With PBEsol+DMFT at 600 K with a fixed double counting, we obtain for monoclinic K5Ti6Te12 [Pm] a magnetic-ion character at the poorer band edge in DMFT, set to 0 if gapless or if a wide band determines the gap of 0.00 % and an electronic heat capacity coefficient by DMFT of 117 mJ/(mol K²).
With r²SCAN, we obtain for monoclinic K2BaPb4 [C2/c] an energy above hull (E_hull) of 17 meV per atom, a cohesive energy per atom of 2.61 eV/atom, a density of states at the Fermi level of 0.08 per eV per atom, a γ_bare of 1.33 mJ/(mol K²), a mass density of 6.49 g cm⁻³ and a DFT+SOC formation energy of -0.507 eV/atom.
Calculations on tetragonal Ru2FeGa [P4/mmm] with r²SCAN yield an energy above hull (E_hull) of 32 meV per atom, a cohesive energy per atom of 5.22 eV/atom, a density of states at the Fermi level of 0.77 per eV per atom, a γ_bare of 7.28 mJ/(mol K²) and a mass density of 10.34 g cm⁻³.
With r²SCAN, we obtain for hexagonal CmPtP [P-6m2] an energy above hull (E_hull) of 0.0 meV per atom, a cohesive energy per atom of 5.68 eV/atom, a density of states at the Fermi level of 0.26 per eV per atom, a γ_bare of 0.72 ×10⁻⁴ k_B/K per atom, a mass density of 13.2 g cm⁻³ and a total magnetic moment of 7.17 μB per formula unit.
With r²SCAN, we obtain for cubic NiCu7 [Fm-3m] a Cv (T = 50 K) of 40.8 J/(mol K), a Cv (T = 100 K) of 118.4 J/(mol K), a Cv (T = 200 K) of 172.8 J/(mol K), a Cv (T = 298 K) of 186.4 J/(mol K), a Cv (T = 600 K) of 196.0 J/(mol K) and a Cv (T = 1000 K) of 198.4 J/(mol K).
With r²SCAN+rVV10, we obtain for orthorhombic TlCdBr3 [Pnma] a phonon entropy S_ph(50 K) of 61.5 J/(mol K), a phonon entropy S_ph(100 K) of 127.0 J/(mol K), a phonon entropy S_ph(200 K) of 207.0 J/(mol K), a phonon entropy S_ph(298 K) of 255.5 J/(mol K), a phonon entropy S_ph(600 K) of 342.0 J/(mol K) and a phonon entropy S_ph(1000 K) of 405.5 J/(mol K).
Calculations on tetragonal MnPd5Sn [P4/mmm] with r²SCAN yield an energy above hull (E_hull) of 78 meV per atom, a cohesive energy per atom of 4.26 eV/atom, a density of states at the Fermi level of 0.41 per eV per atom, a γ_bare of 6.79 mJ/(mol K²), a mass density of 10.06 g cm⁻³ and a DFT+SOC formation energy of -0.398 eV/atom.
With r²SCAN, we obtain for Ni9Ga2Te [P4/mmm] an energy above hull (E_hull) of 73 meV per atom, a cohesive energy per atom of 4.31 eV/atom, a density of states at the Fermi level of 0.64 per eV per atom, a γ_bare of 18.0 mJ/(mol K²), a mass density of 9.46 g cm⁻³ and a DFT+SOC formation energy of -0.157 eV/atom.